Task: estimate the r2SCAN+U+rVV10 result for NaCu3F7 (C2/c).
Answer: ρ_calc 4.50 g/cm^3 and signed distance to the hull of all other phases (positive above) 7 meV/atom

Task: estimate the DFT-r2SCAN result for ZrOs (Pm-3m, no. 221).
Answer: bulk modulus K 220 GPa

Task: estimate the r2SCAN+U result for Sm2Co(SO4)2(TeO3)2 (P-1, no. 2).
Answer: net magnetic moment excluding 4f moments 3 μB per formula unit and magnetization excluding 4f moments 0.12 T

Q: What does DFT-r2SCAN give for ScRhTe (F-43m, no. 216)?
A: The shear modulus is 52.1 GPa, the modulus of elasticity in tension is 137 GPa, the Poisson ratio is 0.31, the ρ_calc is 7.40 g/cm^3, the bulk modulus is 121 GPa and the elastic anisotropy (universal index) is 0.01.

Q: What does HISS+SOC give for CaPbSeO6 (P312, no. 149)?
A: The lowest ω_opt(Γ) (< 0 if imaginary) is 88.15 cm⁻¹.

Q: What does DFT-r2SCAN give for RbCrSe2O8 (P-3) (on the lattice of RbCrS2O8) (remark: doubtful)?
A: The direction-averaged hole mass m_h (harmonic mean) is 8.490 m0.

Task: estimate the PET-OMat-S (machine-learned potential) result for Co3Zn2Si (P-3m1, no. 164).
Answer: bulk modulus K 185 GPa

Q: What does DFT-r2SCAN give for ordered Hf0.75Ti0.25Fe2 (R3m, no. 160)?
A: The magnetization M is 1.2 μ_B/atom.